Computed values

When monoclinic As1 Au2 Cs3 P1 Rb1 in Pm is calculated with PET-MAD-S 1.6 (machine-learned potential), the lowest zone-center optical phonon frequency (negative if imaginary) is 34.49 cm^-1.
We ran DFT-PBEsol on alpha-Sr2VO4 in I4/mmm (+3% biaxial strain in the (001) plane) and found that its lowest zone-center optical phonon frequency (negative if imaginary) is 111.4 cm^-1.
When monoclinic Cu11 Ir1 in C2/m is calculated with PET-OMat-S (machine-learned potential), the lowest zone-center optical phonon frequency (negative if imaginary) is 95.71 cm^-1.
Experimentally, unstrained CdS (P63mc) has a refractive index of 2.5 (visible spectrum). Experimentally, unstrained CdS (wurtzite, P63mc) has an electronic permittivity of 5.32 (298 K). When tetragonal cadmium sulfide in P42/mnm (uniaxial strain ∥ [110]: -2.4%) is calculated with DFT-r2SCAN, the lowest zone-center optical phonon frequency (negative if imaginary) is 12.78 cm^-1, the average electronic part of the relative permittivity is 5.185 and the orientationally averaged refractive index in the long-wavelength limit is 2.277.
We ran DFT-PBEsol on orthorhombic Ag1 Ba1 Se3 Y1 in Cmcm and found that its lowest zone-center optical phonon frequency (negative if imaginary) is 45.07 cm^-1, its average κ_L at 300 K is 1.593 W/mK and its isotropic average of the lattice thermal conductivity tensor at 300 K in the absence of isotopic disorder is 1.602 W/mK.
When rhombohedral Mo1 O12 Y6 in R-3 is calculated with DFT-PBEsol, the lowest zone-center optical phonon frequency (negative if imaginary) is 108.8 cm^-1, the average electronic part of the relative permittivity is 4.917, the orientationally averaged refractive index in the long-wavelength limit is 2.217 and the optical birefringence (extraordinary minus ordinary) is -0.061.
We ran SevenNet-0 (machine-learned potential) on cubic Ba3 Mg1 O1 in Pm-3m (biaxially strained by +2% in the (001) plane) and found that its lowest zone-center optical phonon frequency (negative if imaginary) is 50.19 cm^-1.
When hexagonal Fe1 Ga2 Si1 in P63/mmc is calculated with DFT-HSE06, the lowest zone-center optical phonon frequency (negative if imaginary) is 102.1 cm^-1.